Computed values

r2SCAN run on LaAgSn₂ (P4/nmm) finished: electronic density of states N(EF) with SO coupling = 0.48 per eV per atom
LDA run on Sc4AuZn3 (P4/mmm) (remark: doubtful: it includes the strain energy of another functional's geometry) finished: formation enthalpy = -0.5 eV atom⁻¹
HSE06 run on ferroelectric barium aluminum oxide, O 1s core level finished: binding energy relative to the valence band maximum = 526.75 eV
r2SCAN run on Mg3RhIr2Ga3 (P-62m) finished: free-carrier plasma energy without interband screening = 5.57 eV, minimum unscreened ħω_p over polarizations = 3.76 eV, lowest plasmon energy = 17.18 eV, LSPR quality factor −ε′/ε″ (λ = 633 nm) = 0.38, opaque-surface solar absorptance α_sol = 38 %, visible transmittance T_vis at a film thickness of 10 nm = 31 %
r2SCAN run on lanthanum oxide bromide (P4/nmm) finished: softest optical mode frequency at q = 0 (negative if unstable) = 90.14 cm⁻¹, orientationally averaged electronic relative permittivity εr,∞ = 4.295, n_avg (long-wavelength limit, mean over directions) = 2.072, birefringence Δn (ne − no) = -0.076 [experiment: LaOBr (tetragonal, P4/nmm): refractive index 2 (Tb- or Tm-doped phosphor)]
r2SCAN run on Ti₃NiGa₂ (P4/mmm) finished: free-carrier plasma energy without interband screening = 3.51 eV, minimum unscreened ħω_p over polarizations = 2.36 eV, lowest plasmon energy = 15.63 eV, opaque-surface solar absorptance α_sol = 45 %, visible transmittance T_vis at a film thickness of 10 nm = 23 %, hyperbolic spectral bandwidth Δ(ħω) = 0.00 eV
r2SCAN with spin–orbit coupling run on BiS2 (P21), electrons (remark: The undoped crystal's own electrons and holes change the coefficient by 10 μV/K or more up to 10¹⁹ per cm³ at 900 K, and the second set's often at heavier doping and lower temperature too. Those values hang on the gap, and on giving electrons and holes the same relaxation time. r2SCAN usually makes a gap too narrow. HSE06 gives these bands a gap of 0.96 eV) finished: thermopower at 300 K for a doping level of 1e+18 cm⁻³ = -387 μV K⁻¹, thermopower at 300 K for a doping level of 1e+19 cm⁻³ = -201 μV K⁻¹, thermopower at 300 K for a doping level of 1e+20 cm⁻³ = -74 μV K⁻¹, thermopower at 300 K for a doping level of 1e+21 cm⁻³ = -37 μV K⁻¹
r2SCAN run on Hf₃GeO₈ (I-42m) finished: Hf root mean square displacement (1D RMSD) at 0 K = 0.028 Å, Ge root mean square displacement (1D RMSD) at 0 K = 0.033 Å, O root mean square displacement (1D RMSD) at 0 K = 0.053 Å